| compound | symmetry | system | functional | remark | result |
|---|---|---|---|---|---|
| triclinic CoCaSrO4 | P-1 | - | r2SCAN+U | - | density-of-states mass of conduction electrons 29 mₑ; Nc at 300 K 3.9e+21 per cm³; splitting between the lowest CB and the next like-spin CB 0.00 eV; hole effective mass mp* 14 mₑ; valence-band density-of-states effective mass 13 mₑ; valence band effective density of states Nv at 300 K 1.2e+21 per cm³ |
| monoclinic Ga2O3 | - | (V_O + Ti_Ga) complex | DFT-r2SCAN | - | pairing energy (positive = bound) for Ti_Ga^• + V_O^•• → (Ti_Ga-V_O)^••• -0.68 eV; pairing energy (positive = bound) for Ti_Ga^• + V_O^× → (Ti_Ga-V_O)^• -0.38 eV; pairing energy (positive = bound) for Ti_Ga^× + V_O^× → (Ti_Ga-V_O)^× -0.15 eV |
| tetragonal In4Ag4Ca | I4/m | - | DFT-r2SCAN | - | Vzz(In) -5.22 ×10²¹ V/m²; indium electric field gradient (EFG) asymmetry parameter 0.58; magnitude of the In quadrupole coupling constant 97.4 MHz; highest ν_NQR(In) 15.8 MHz |
| monoclinic CrP2O6 | C2/c | - | r2SCAN+U | elastically unstable | C44 47.0 GPa; C55 41.7 GPa; C66 -38.2 GPa; C15 2.8 GPa; C25 -7.8 GPa; C35 -29.8 GPa |
| orthorhombic Ti2SeS2 | Cmc2_1 | - | r2SCAN+rVV10 | - | net spin moment 0.00 μB per atom |
| monoclinic CoLa3C4 | C2/m | - | DFT-r2SCAN | - | modulus of rigidity 33.9 GPa; Young's modulus of elasticity 91.3 GPa; lateral contraction ratio ν 0.35; volumetric mass density 6.39 g/cm³; bulk modulus under hydrostatic loading 96.6 GPa; universal anisotropy index A^U 5.5 |
| orthorhombic PbSnSi2O8 | Cmmm | - | PET-OMat-S (machine-learned potential) | - | lowest q = 0 optical phonon frequency ν_opt (minus sign if imaginary) 76.38 cm^-1; average κL at 300 K 7.782 W/(m K); average lattice thermal conductivity of the isotopically pure crystal at 300 K 7.884 W/(m K) |
| wurtzite AlN | P63mc | Si on Al's site next to a vacancy of Al | DFT-HSE06 | another spin is within 0.1 eV | total magnetization for charge state q = +2 0 μB; total magnetization for charge state q = +1 3 μB |
| C12H12ClNO5 | P21 | - | r2SCAN+rVV10 | - | hole mass 19° off the a-axis 23 mₑ |
| GaPTeSe3 | P1 | - | r2SCAN+rVV10 shifted to the HSE06 gap | - | RI at 589 nm (45° from the c axis) 3.02; refractive index for 589 nm light polarised at an angle of 27° to the b-axis 3.12; refractive index at 589 nm in a direction 46° from the a axis 3.21 |
| rhombohedral Mg17YCa | R3m | - | DFT-r2SCAN | - | Vzz(Ca) 0.33 ×10²¹ V/m²; calcium electric field gradient (EFG) asymmetry parameter 0.00; magnitude of the Ca quadrupole coupling constant 0.330 MHz; highest ν_NQR(Ca) 0.071 MHz; Vzz(Y) 0.91 ×10²¹ V/m²; yttrium electric field gradient (EFG) asymmetry parameter 0.00 |
| InZnAlOx glass (In:Zn:Al = 55:31:14) | - | - | r2SCAN with HSE06's shift | a learned potential made the glass | n (λ = 633 nm) 2.056 |
| tetragonal MnSr2SbO6 | I4/m | - | r2SCAN+U | - | modulus of rigidity 78.1 GPa; Young's modulus of elasticity 200 GPa; lateral contraction ratio ν 0.28; volumetric mass density 5.95 g/cm³; bulk modulus under hydrostatic loading 148 GPa; universal anisotropy index A^U 0.30 |
| hexagonal Al3Au2NiHf3 | P-62m | - | DFT-r2SCAN | - | 400–700 nm absorption cross section per volume of a sphere in water in the small-particle limit 14 μm²/μm³; 700–1350 nm absorption cross section per volume of a sphere in water in the small-particle limit 4.7 μm²/μm³ |
| bixbyite In2O3 | - | V_O-mediated C_O diffusion, net charge 0 | RPA+ on r2SCAN's orbitals | r2SCAN's barrier changed by -0.36 eV from the smaller supercell to the larger, so it may not be converged in the cell's size; this method missed its lab check | migration barrier at least along [1 1 1] 2.00 eV |
| tetragonal GaCuAgBS4 | I-4 | P_S | r2SCAN+rVV10, against HSE06's band edges | - | EA − EV 1.18 eV; deepest defect energy level (above the VBM or below the CBM, whichever is closer) 1.18 eV; classical carrier capture barrier ΔEb 4.46 eV |